Computed values

Nd2ScSi2 [P4/mbm] / r2SCAN / M_tot (excl. 4f): 0.45 μB per formula unit / magnetization excluding 4f moments: 0.044 T / percent spin polarization at the Fermi level excluding 4f moments: 13